Within r²SCAN+rVV10, K₃SbSe₄ (potassium tetraselenoantimonate) [R3c, No. 161] is found to have an isochoric molar heat capacity at 50 K of 95.2 J/(mol K), an isochoric molar heat capacity at 100 K of 153.6 J/(mol K), an isochoric molar heat capacity at 200 K of 184.8 J/(mol K), an isochoric molar heat capacity at 298 K of 192.8 J/(mol K), an isochoric molar heat capacity at 600 K of 197.6 J/(mol K) and an isochoric molar heat capacity at 1000 K of 199.2 J/(mol K).

Within r2SCAN meta-GGA, BaTi₄O₉ (barium tetratitanate) [Pmmn, No. 59] is found to have a vibrational entropy at 50 K of 21 J/(mol K), a vibrational entropy at 100 K of 70 J/(mol K), a vibrational entropy at 200 K of 178 J/(mol K), a vibrational entropy at 298 K of 272 J/(mol K), a vibrational entropy at 600 K of 480 J/(mol K) and a vibrational entropy at 1000 K of 650 J/(mol K).

Hf₂Co₂PdAl₅ [P4/mbm, No. 127] was studied in r2SCAN meta-GGA, where its E_hull equals 82 meV per atom, its atomization energy per atom equals 4.97 eV/atom, its density of states at the Fermi level equals 0.34 per eV per atom, its γ_band equals 8.0 mJ/(mol K²), its density ρ equals 7.87 g/cm3 and its energy of formation including the spin-orbit interaction equals -0.546 eV/atom.

Within r2SCAN meta-GGA, Sr₃In(BO₃)₃ [R-3, No. 148] is found to have an isochoric molar heat capacity at 50 K of 51 J/(mol K), an isochoric molar heat capacity at 100 K of 133 J/(mol K), an isochoric molar heat capacity at 200 K of 222 J/(mol K), an isochoric molar heat capacity at 298 K of 272 J/(mol K), an isochoric molar heat capacity at 600 K of 346 J/(mol K) and an isochoric molar heat capacity at 1000 K of 376 J/(mol K).